CuAlGeS4 (space group I-4) by r²SCAN -> largest component of the Pockels tensor 3.98 pm/V, max. electro-optic FOM (n³r) 60.7 pm/V, max. EO figure of merit n³r/ε$_r$ (ε$_r$ parallel to the field) 7.56 pm/V
AlYTe$_3$ (space group Ama2) by r²SCAN and r²SCAN+rVV10 -> largest component of the Pockels tensor 3.40 pm/V, max. electro-optic FOM (n³r) 67.5 pm/V, max. EO figure of merit n³r/ε$_r$ (ε$_r$ parallel to the field) 5.64 pm/V
Al$_3$LaCaO$_7$ (space group P2$_1$) by r²SCAN -> largest component of the Pockels tensor 0.85 pm/V, max. electro-optic FOM (n³r) 4.67 pm/V, max. EO figure of merit n³r/ε$_r$ (ε$_r$ parallel to the field) 0.38 pm/V
wurtzite InP (space group P6$_3$mc) by r²SCAN and r²SCAN+rVV10 -> largest component of the Pockels tensor 2.75 pm/V, max. electro-optic FOM (n³r) 79.8 pm/V, max. EO figure of merit n³r/ε$_r$ (ε$_r$ parallel to the field) 6.37 pm/V